Calculated properties

According to r²SCAN, ScPt2Cu [P4/mmm, tetragonal] has an absorption of a small sphere in water (400 to 700 nm) of 9.6 μm²/μm³ and an absorption of a small sphere in water (700 to 1350 nm) of 1.8 μm²/μm³.

According to r2SCAN+rVV10, Cs3BaPb2Br9 [P-3m1, trigonal] has a formation energy of -1.71 eV/atom.

At the AMSET without the carriers' screening of phonons (r2SCAN's bands fitted to HSE06's, with spin-orbit coupling) level, PbSn2GeTe4 [Cm] (temperature: 600, bands: hse06, carriers: electrons, doping: 19) shows a mobility of electrons at 600 K by AMSET of 209 cm²/(V s), a mobility of electrons at 600 K by AMSET along the second-best axis of 181 cm²/(V s), a share of polar phonons in the pure crystal's scattering of electrons at 600 K of 83 %, a rate at which polar phonons scatter electrons in the pure crystal at 600 K of 39.6 per ps, a mobility with 10¹⁹ electrons per cm³ at 600 K by AMSET of 193 cm²/(V s) and a conductivity with 10¹⁹ electrons per cm³ at 600 K by AMSET of 310 S/cm.

At the r2SCAN+rVV10 level, cubic Pt(100)/hexagonal BeO(10-10), coincidence cell 4 (remark: this method failed a lab check: work of separation) shows a work of separation of 1.40 J/m².

At the r²SCAN level, MgHf2Zr3 [P4/mmm, tetragonal] shows a mean Bader basin volume (Mg) of 11.7 Å³, a mean Bader basin volume (Hf) of 23.7 Å³ and a mean Bader basin volume (Zr) of 26.3 Å³.

At the r2SCAN with spin–orbit coupling level, NaHIBr [Cm, monoclinic] shows a valence split off energy of 0.91 eV, a valence spin splitting of 21 meV, a valence spin splitting coefficient α of 0.23 eV Å, a conduction spin splitting of 9 meV and a conduction spin splitting coefficient α of 0.07 eV Å.

According to HSE06, SrCaRu2O6 [Amm2] has a density of states within about 0.4 eV of the Fermi level of 0.309 states/eV per atom.

According to r²SCAN, CoInAs [Pmn21, orthorhombic] has a band centre from the Fermi level (filled shells, As 4s) of -11.39 eV, an electrons per atom (filled shells, As 4p) of 3.4 and a band centre from the Fermi level (filled shells, As 4p) of -3.78 eV.

According to r2SCAN with HSE06 band edges, a fluorine self-interstitial (F(i)) in Rb2MoO2F4 [Ama2, orthorhombic] has a transition level above valence band (+1/0) of 0.92 eV, a transition level below conduction band (+1/0) of 4.20 eV, a transition level above valence band (0/-1) of 2.78 eV and a transition level below conduction band (0/-1) of 2.33 eV.

According to r2SCAN+D3(BJ), an atomically thin sheet of Ta2Te3 [C2/m, monoclinic] (2-layer-thick film) has a work function of 4.76 eV.

According to r2SCAN shifted to the HSE06 gap, SbP2O7 [P21] has a refractive index at long wavelengths of 2.52, an electronic permittivity of 6.34, a birefringence at long wavelengths of 0.850, a birefringence at 589 nm of 1.356, an onset of direct absorption at 1 per μm of 1.33 eV and a calculated onset above band gap of 0.15 eV.

At the r2SCAN+rVV10 level, tetragonal InGaAs2(112) [zincblende (110)]/hexagonal MoSe2(0001) shows a work of separation of 0.266 J/m², a shortest distance across of 3.43 Å and an interface dipole of -0.0311 eV.

At the r2SCAN+rVV10 level, Y6C2O [C2/m, monoclinic] shows a formation energy of -0.98 eV/atom.

At the r²SCAN level, Rb2LaBiTeS3 [Pm, monoclinic] shows a mean electronic relative permittivity of 5.832 and a long-wavelength refractive index (mean over directions) of 2.415.

At the HSE06 level, InWN3 [R-3m, rhombohedral] shows a calculated band gap of 2.75 eV.

According to r2SCAN+SOC, L12 Pt3Ni [Pm-3m] (+2.25% shear strain between [110] and [001]) has a density of states within about 0.2 eV of the Fermi level of 1.095 states/eV per atom, a largest spin moment on one atom of 1.019 μB and a largest orbital moment on one atom, in size of 0.056 μB.